DFT results

Task: estimate the DFT-PBEsol result for LaAuSb [P63/mmc].
Answer: cell volume V (Z = 4) 311.1 Å³

Q: What does DFT (r2SCAN) give for tetragonal Zr4GaSb [P4/mcc]?
A: The unit-cell volume is 258.7 Å³, the number of formula units Z is 2 and the volume per atom is 21.56 Å³.

Task: estimate the DFT (LDA) result for Mg2Cu3Au [R-3m].
Answer: unit-cell volume (hexagonal axes, Z = 3) 262.5 Å³

Task: estimate the DFT-PBE result for monoclinic GaLuO3 [C2/m].
Answer: volume of the unit cell (Z = 4) 263.2 Å³

Q: What does r²SCAN+rVV10 give for Mg3MnO4 [Pm-3m]?
A: The volume of the conventional unit cell is 77.28 Å³ and the number of atoms in the cell is 8.

Q: What does SevenNet-l3i5 (machine-learned potential) give for cubic Cs2SiF6 (cesium fluorosilicate) [Fm-3m]?
A: The volume of the conventional unit cell (Z = 4) is 745.9 Å³.

Q: What does r²SCAN+rVV10 give for monoclinic RbFePuSe3 [P21/m]?
A: The volume of the conventional unit cell is 359.3 Å³, the number of formula units Z is 2 and the volume per atom is 29.94 Å³.

Q: What does r²SCAN+rVV10 give for Ag2Ga2Te3S [C2]?
A: The volume of the unit cell (16 atoms) is 441.8 Å³ and the volume per atom is 27.61 Å³.

Q: What does DFT-PBE give for monoclinic RuPtPd2Si4 [Pm]?
A: The volume of the conventional unit cell is 117.9 Å³, the number of atoms in the cell is 8 and the volume per atom is 14.73 Å³.

Task: estimate the DFT-PBEsol result for Nb2SiSb3 [P-4m2].
Answer: volume of the unit cell 119.0 Å³ and number of atoms in the cell 6

Task: estimate the r²SCAN+rVV10 result for tetragonal SrAuO2 [P4/mmm].
Answer: volume of the unit cell (4 atoms) 59.48 Å³ and volume per atom 14.87 Å³

Q: What does MACE-MPA-0 (machine-learned potential) give for monoclinic AlGa3SiO8 [Cm]?
A: The unit cell volume is 273.6 Å³, the number of atoms in the cell is 26 and the volume per atom is 10.52 Å³.

Task: estimate the DFT-PBEsol result for tetragonal BaScSi [P4/nmm].
Answer: volume of the conventional unit cell (Z = 2) 167.7 Å³ and volume per atom 27.95 Å³

Task: estimate the vdW-DF2 result for trigonal LaYCu2Ga2 [P-3m1].
Answer: cell volume V 135.8 Å³ and number of formula units Z 1

Q: What does PET-OMat-S (machine-learned potential) give for alpha-LFP (remark: not the ground state)?
A: The unit cell volume (28 atoms) is 301.5 Å³.

Q: What does MACE-MPA-0 (machine-learned potential) give for tetragonal ScTiIrGa [P4mm]?
A: The volume of the unit cell is 67.31 Å³ and the number of formula units Z is 1.